DFT results

Compound; Symmetry; Theory; Remark; Result
HfVO4; I-4m2, #119; PBE+U; another spin order may be lower; total magnetic moment 1.00 μB per formula unit
La2CeNiO6; P4/mmm; r²SCAN+U; -; magnetic moment per formula unit 0.00 μB
Na2SnO3; C2/c, #15; HSE06; -; magnetic moment per formula unit 0.00 μB
BaLa5AlSnN2; P4/mmm, #123; r²SCAN; -; M_tot 0.00 μB per formula unit